- Ce3Ni4Si4 (space group No. 71): r2SCAN Bader partial charge averaged over Ce sites 1.50 e, Bader partial charge averaged over Ni sites -0.68 e, Bader partial charge averaged over Si sites -0.44 e
- MoSe7F48 (space group R-3), (0001) surface: r2SCAN+rVV10 surface energy σ 0.1 J/m2
- calcium thiogallate (CaGa2S4) (space group No. 70), point defect V_Ga, 32h site at (0.09, 0.3, 0.25): r2SCAN with HSE06 band edges (remark: further charges may be stable) free-to-bound emission linewidth at room temperature (electron capture in charge state +1) 0.64 eV
- Ti2Rh4SiGe (space group No. 65), +1.5% (001) biaxial strain: HSE06 cell volume per atom 14 Å³/atom
- Ba3GaN3 (space group P63/m): r2SCAN one-dimensional rms displacement of Ba atoms at 0 K 0.040 angstrom, one-dimensional rms displacement of Ga atoms at 0 K 0.042 angstrom, one-dimensional rms displacement of N atoms at 0 K 0.067 angstrom
- Co0.25Mg0.75F2 (space group No. 136), disordered solid solution: r2SCAN+U E_f -3.5 eV per atom
- VB2 (space group R-3m): PBEsol lowest ω_opt(Γ) (< 0 if imaginary) 288.6 cm⁻¹
- GeSiTe3 (space group P-31m): r2SCAN+rVV10 E_f -0.1 eV per atom
- Hf3Ru2 (space group No. 123): r2SCAN plasma energy ħω_p 3.49 eV, square root of the mean-square Fermi velocity 4.08 ×10⁵ m/s, ρλ 19.3 ×10⁻¹⁶ Ω m², lowest plasma frequency ω_p 2.49 eV, maximum Drude plasma frequency 3.90 eV, ρ_0λ along the best axis 15.5 ×10⁻¹⁶ Ω m²
- CaCuF5 (space group No. 14): r2SCAN electron band mass 5.50 m_e
- La3InTe6 (space group Pnnm): r2SCAN+rVV10 (remark: without LO-TO splitting) ω_max(Γ) 207 cm⁻¹
- NaTlRaO3 (space group C2/c): r2SCAN shifted to the HSE06 gap theoretical absorption onset energy minus bandgap 0.29 eV, direct absorption edge (α = 10 μm⁻¹) 3.37 eV, linear absorption coefficient (direct transitions, 589 nm) 0.00 per μm, photovoltaic efficiency limit of a 0.5 μm film from direct optical transitions 10.8 %
- BaSb2B4O12 (space group No. 15), CB electrons: HSE06 + SOC largest ratio of power factor to scattering time at room temperature 3.3 ×10¹⁰ W/(m K² s), largest ratio of power factor to scattering time at 600 K 9.6 ×10¹⁰ W/(m K² s), largest ratio of power factor to scattering time at 900 K 15 ×10¹⁰ W/(m K² s)
- Y2CoAgC (space group No. 123): r2SCAN C11 210 GPa, C12 41.1 GPa, C13 42.0 GPa, C33 283 GPa, C44 39.8 GPa, C66 37.6 GPa
- ZnAl10O16 (space group R3m), Ni on Zn's site: r2SCAN with HSE06 band edges (remark: further charges may be stable) ZPL energy for electron capture by the +1 charge state 4.55 eV, lattice relaxation energy for electron capture by the +1 charge state 0.96 eV, average phonon energy ⟨ħω⟩ for electron trapping at a defect of charge +1 87 meV, lower bound on the Huang–Rhys factor S for electron capture in charge state +1 11.1, classical barrier height E_b for radiationless electron capture at defect charge +1 3.34 eV, peak photon energy emitted if electron capture by the +1 charge state is radiative 3.59 eV
- MgIrGa3 (space group No. 11): r2SCAN bulk resistivity times mean free path along the axis where the product is largest 25.6 ×10⁻¹⁶ Ω m²
- K2Pu3O8(TeO3)2 (space group No. 2): r2SCAN hole effective mass along a 1.6 m_e
- Na2Se5 (space group No. 12), +1.5% shear deformation between [001] and [010]: evGW0@r2SCAN theoretical energy band gap 1.4 eV
- B1 barium selenide(100) surface: r2SCAN+rVV10 surface energy σ 0.4 J/m2
- Cu1.9In0.1O (space group No. 224), disordered solid solution: r2SCAN (remark: The cell didn't keep the structure that is given, since its atoms moved up to 1.3 Å from their sites, so its values are those of a distorted form) E_f -0.5 eV per atom
- α-quartz silica (space group No. 154), Cu_i–N_O pair: HSE06 (remark: the host may rearrange around N_O–Cu_i(-2)) metastable transition level ε(−1/−2) measured from the VBM 6.19 eV, metastable transition level ε(−1/−2) measured down from the CBM 1.59 eV
- Ni(O2)F (space group No. 20): r2SCAN+U phonon free energy at 50 K 69 meV atom⁻¹, phonon free energy at 100 K 67 meV atom⁻¹, phonon free energy at 200 K 58 meV atom⁻¹, phonon free energy at 298 K 42 meV atom⁻¹, phonon free energy at 600 K -45 meV atom⁻¹, phonon free energy at 1000 K -215 meV atom⁻¹
- Y3Ag3Zn2 (space group P-62m): r2SCAN bare Drude plasma energy 3.14 eV, minimum unscreened ħω_p over polarizations 2.63 eV, lowest bulk plasmon energy 11.54 eV, Q_LSP (−ε′/ε″) at 633 nm 0.02, solar absorptance α_s (opaque) 38 %, T_lum (film thickness 10 nm) 26 %
- CrZnAl2 (space group No. 139): r2SCAN Cr 3d electron count per atom (filled states) 5.3, occupied Cr 3d band centre relative to E_F -1.92 eV, Zn 3d electron count per atom (filled states) 9.9, occupied Zn 3d band centre relative to E_F -7.71 eV, Al 3p electron count per atom (filled states) 2.6, occupied Al 3p band centre relative to E_F -3.90 eV